Simulation summary

1. Ca2 P2 S6 in P2$_1$/c, no. 14: r2SCAN electronic permittivity 4.95, ionic permittivity 5.10, refractive index 2.23, birefringence 0.029, reflectance below the gap 0.144, electronic polarisability 30.1 Å³ per formula unit
2. Cr3B7O13Cl in F-43c: r2SCAN+U and HSE06 electronic permittivity 3.21, ionic permittivity 10.9, refractive index 1.79, birefringence 0.000, reflectance below the gap 0.080, electronic polarisability 22.5 Å³ per formula unit
3. SrMg2Bi2 in P-3m1: HSE06 electronic permittivity 10.5, refractive index 3.23, birefringence 0.005, reflectance below the gap 0.278, electronic polarisability 28.7 Å³ per formula unit
4. cesium tin arsenide (Cs$_2$SnAs$_2$) in Ibam, no. 72: r2SCANh electronic permittivity 5.49, lowest optical vibration at Γ 37 cm⁻¹, highest vibration at Γ, with the longitudinal shift 232 cm⁻¹
5. strontium aluminum oxide (SrAl$_4$O$_7$) in C2/c, no. 15: r2SCAN electronic permittivity 2.66, lowest optical vibration 100 cm⁻¹, highest vibration at Γ, with the longitudinal shift 1016 cm⁻¹, polar coupling factor 1/ε∞ − 1/ε0 0.237